Calculated properties

r2SCAN+U gives Zn2FeWO6 [P1, no. 1] a volume of the unit cell of 109.0 Å³ and a number of atoms in the cell of 10.
DFT (r2SCAN) predicts that CaCd2Se3 [Cc, no. 9] has a volume of the unit cell of 741.4 Å³, a number of atoms in the cell of 24 and a volume per atom of 30.89 Å³.
DFT (r2SCAN) predicts that BaCu3Rh4O12 [Im-3, no. 204] has a volume of the unit cell (40 atoms) of 415.2 Å³ and a volume per atom of 10.38 Å³.
rev-vdW-DF2 predicts that MoWSe4 [P-6m2] has a volume of the unit cell of 123.5 Å³ and a number of formula units Z of 1.
r2SCAN+D3(BJ) gives Lu5YO9 [P31m] a volume of the unit cell of 190.4 Å³ and a number of formula units Z of 1.
r2SCAN+rVV10 gives Li9ZnFe10Se12S8 [I-4, no. 82] a volume of the unit cell of 1698 Å³ and a number of formula units Z of 2.
PET-OMat-S+D3(BJ) (machine-learned potential) predicts that BeCd2SSe2 [Cm, no. 8] has a volume of the unit cell of 274.9 Å³ and a number of formula units Z of 2.
DFT (r2SCAN) gives InCr4S8 [F-43m, no. 216] a volume of the unit cell (52 atoms) of 1021 Å³.